Crystal	Space group	Theory	Remark	Formation energy [eV/atom]	measured
Pb₂Hg₂STe₃	P3m1, #156	LAK	doubtful: it includes the strain energy of another functional's geometry	-0.2	-
BaSr₅Se₂Te₄	C2/m, #12	r2SCAN	-	-2.1	-
rock salt lanthanum monoselenide	-	AM05	-	-2.0	formation enthalpy -398.5 kJ/mol (298 K)
CdIn4Sb4S	R3m	HSE06+D3	-	-0.2	-